DFT results

* LiNbO3-type ZnSnO3 (R3c): r2SCAN, quasi-harmonic to first order, at constant pressure, with the electrons' part, if any heat capacity at constant pressure at 300 K by r2SCAN 98.5 J/(mol K)
* Li2V3WN6 (C2/m): r²SCAN energy above hull 2 meV/atom, cohesive energy 5.55 eV/atom, states at Fermi level 0.23 per eV per atom, unenhanced Sommerfeld coefficient 6.5 mJ/(mol K²), density 6.99 g/cm³, formation energy with spin-orbit coupling -1.060 eV/atom
* hcp Ru (P63/mmc): PBEsol+DMFT electronic heat capacity coefficient γ 2.251 mJ/(mol K²); vs observed: Sommerfeld coefficient = 2.8 mJ/(mol K²) (A3)
* PdPt5B2 (Immm): PBEsol+DMFT electronic heat capacity coefficient γ 9.576 mJ/(mol K²)
* CsMnAs (P4/nmm): r2SCAN+rVV10 vibrational entropy (50 K) 20.4 J/(mol K), vibrational entropy (100 K) 51.9 J/(mol K), vibrational entropy (200 K) 96.3 J/(mol K), vibrational entropy (298 K) 124.5 J/(mol K), vibrational entropy (600 K) 175.8 J/(mol K), vibrational entropy (1000 K) 213.9 J/(mol K)
* Ca2CoRh4B4 (Fmmm): r²SCAN energy above hull 36 meV/atom, cohesive energy 5.64 eV/atom, states at Fermi level 0.35 per eV per atom, unenhanced Sommerfeld coefficient 9.0 mJ/(mol K²), density 6.93 g/cm³
* NbCo5Al4 (P4/mmm): r²SCAN energy above hull 61 meV/atom, cohesive energy 4.89 eV/atom, states at Fermi level 0.34 per eV per atom, unenhanced Sommerfeld coefficient 8.0 mJ/(mol K²), density 6.85 g/cm³
* Nb2RuB2 (P4/mbm): r²SCAN energy above hull 44 meV/atom, cohesive energy 6.99 eV/atom, states at Fermi level 0.48 per eV per atom, unenhanced Sommerfeld coefficient 5.60 mJ/(mol K²), density 8.64 g/cm³
* Hf2FeCu3Al2 (P3m1): r²SCAN energy above hull 90 meV/atom, cohesive energy 4.81 eV/atom, states at Fermi level 0.44 per eV per atom, unenhanced Sommerfeld coefficient 8.24 mJ/(mol K²), density 9.10 g/cm³, formation energy with spin-orbit coupling -0.281 eV/atom
* SrAg6Ga2 (P4/mmm): r²SCAN energy above hull 29 meV/atom, cohesive energy 2.92 eV/atom, states at Fermi level 0.39 per eV per atom, unenhanced Sommerfeld coefficient 8.19 mJ/(mol K²), density 8.16 g/cm³
* NiCuTe (F-43m), -2% biaxial strain in the (001) plane: PBEsol+DMFT electronic heat capacity coefficient γ 4.359 mJ/(mol K²)
* Ba2NiZn (R3m): r2SCAN+DMFT at 600 K with a fixed double counting magnetic ions' share of the states at the poorer edge of the gap by DMFT, taken as 0 if there is no gap or a wide band sets it 0.00 %, electronic heat capacity coefficient by DMFT 5.40 mJ/(mol K²)
* HfPtGa5 (P4/mmm): r²SCAN energy above hull 79 meV/atom, cohesive energy 4.17 eV/atom, states at Fermi level 0.36 per eV per atom, unenhanced Sommerfeld coefficient 5.88 mJ/(mol K²), density 9.97 g/cm³, formation energy with spin-orbit coupling -0.418 eV/atom
* Ti2Cu2C (R-3m), in the unit cell of Ti2Au2C: PBEsol+DMFT electronic heat capacity coefficient γ 7.075 mJ/(mol K²)
* MgMoO (P4/nmm): PET-MAD, harmonic, on a structure that the potential relaxed and DFT didn't ratio of the lowest phonon gap's upper edge to its lower (1 if there is no gap) by a learned potential 1, zero-point energy by a learned potential 56.6 meV per atom, vibrational entropy at 298 K by a learned potential 61.5 J/(mol K)
* BaMg5Si2 (Immm): r²SCAN energy above hull 20 meV/atom, cohesive energy 2.74 eV/atom, states at Fermi level 0.22 per eV per atom, unenhanced Sommerfeld coefficient 4.16 mJ/(mol K²), density 2.74 g/cm³
* SrC2O2N2 (R3c): r²SCAN isochoric heat capacity (50 K) 21.7 J/(mol K), isochoric heat capacity (100 K) 47.6 J/(mol K), isochoric heat capacity (200 K) 76.3 J/(mol K), isochoric heat capacity (298 K) 96.6 J/(mol K), isochoric heat capacity (600 K) 136.5 J/(mol K), isochoric heat capacity (1000 K) 157.5 J/(mol K)
* LaPd3Si (P4mm): r²SCAN energy above hull 0.0 meV/atom, cohesive energy 5.09 eV/atom, states at Fermi level 0.55 per eV per atom, unenhanced Sommerfeld coefficient 6.45 mJ/(mol K²), density 8.58 g/cm³
* Ba6Ca2RuIr3O18 (Cm): r²SCAN energy above hull 8 meV/atom, cohesive energy 5.41 eV/atom, states at Fermi level 0.22 per eV per atom, unenhanced Sommerfeld coefficient 15.6 mJ/(mol K²), density 7.05 g/cm³, formation energy with spin-orbit coupling -2.250 eV/atom
* Ba2Ag2Au (C2/m): r²SCAN energy above hull 31 meV/atom, cohesive energy 3.11 eV/atom, states at Fermi level 0.58 per eV per atom, unenhanced Sommerfeld coefficient 6.90 mJ/(mol K²), density 7.11 g/cm³, formation energy with spin-orbit coupling -0.456 eV/atom
* PtCu5 (Cm): r²SCAN energy above hull 44 meV/atom, cohesive energy 4.26 eV/atom, states at Fermi level 0.32 per eV per atom, unenhanced Sommerfeld coefficient 4.50 mJ/(mol K²), density 11.6 g/cm³, formation energy with spin-orbit coupling -0.062 eV/atom
* ZnBeSe2 (Cm): r²SCAN vibrational entropy (50 K) 11.6 J/(mol K), vibrational entropy (100 K) 37.2 J/(mol K), vibrational entropy (200 K) 82.0 J/(mol K), vibrational entropy (298 K) 115.2 J/(mol K), vibrational entropy (600 K) 180.0 J/(mol K), vibrational entropy (1000 K) 230.0 J/(mol K)
* Nb3AsTe3 (P63/m): r2SCAN, quasi-harmonic to first order, at constant pressure, with the electrons' part, if any heat capacity at constant pressure at 300 K by r2SCAN 170.1 J/(mol K)
* Sc2CoGeSi (C2/m): r²SCAN energy above hull 3 meV/atom, cohesive energy 5.09 eV/atom, states at Fermi level 0.54 per eV per atom, unenhanced Sommerfeld coefficient 6.30 mJ/(mol K²), density 5.05 g/cm³
* MoPt6Au (P4/mmm): r²SCAN energy above hull 27 meV/atom, cohesive energy 5.56 eV/atom, states at Fermi level 0.85 per eV per atom, unenhanced Sommerfeld coefficient 16.00 mJ/(mol K²), density 19.59 g/cm³, formation energy with spin-orbit coupling -0.157 eV/atom
* Cu3MoS4 (P-43m): r²SCAN isochoric heat capacity (50 K) 54.4 J/(mol K), isochoric heat capacity (100 K) 111.2 J/(mol K), isochoric heat capacity (200 K) 164.0 J/(mol K), isochoric heat capacity (298 K) 181.6 J/(mol K), isochoric heat capacity (600 K) 194.4 J/(mol K), isochoric heat capacity (1000 K) 197.6 J/(mol K)
* Sr2CuZn3 (Fmmm): r²SCAN energy above hull 22 meV/atom, cohesive energy 2.17 eV/atom, states at Fermi level 0.66 per eV per atom, unenhanced Sommerfeld coefficient 9.24 mJ/(mol K²), density 4.91 g/cm³
* Y3RhIr2 (Cmmm): r²SCAN energy above hull 8 meV/atom, cohesive energy 6.22 eV/atom, states at Fermi level 0.34 per eV per atom, unenhanced Sommerfeld coefficient 4.74 mJ/(mol K²), density 10.46 g/cm³, formation energy with spin-orbit coupling -0.854 eV/atom
* La2AgSn (P2_1/m): r²SCAN energy above hull 49 meV/atom, cohesive energy 4.11 eV/atom, states at Fermi level 0.48 per eV per atom, unenhanced Sommerfeld coefficient 4.56 mJ/(mol K²), density 6.77 g/cm³, formation energy with spin-orbit coupling -0.617 eV/atom
* Ti10PdSb5 (I422): r²SCAN energy above hull 0.0 meV/atom, cohesive energy 4.56 eV/atom, states at Fermi level 0.60 per eV per atom, unenhanced Sommerfeld coefficient 22.7 mJ/(mol K²), density 6.84 g/cm³, formation energy with spin-orbit coupling -0.584 eV/atom
* WCo2Rh (Amm2): r²SCAN energy above hull 90 meV/atom, cohesive energy 5.72 eV/atom, states at Fermi level 0.51 per eV per atom, unenhanced Sommerfeld coefficient 4.84 mJ/(mol K²), density 13.37 g/cm³, formation energy with spin-orbit coupling -0.002 eV/atom
* VPt7 (Fm-3m), pressurized to 2 GPa: PBEsol+DMFT electronic heat capacity coefficient γ 47.032 mJ/(mol K²)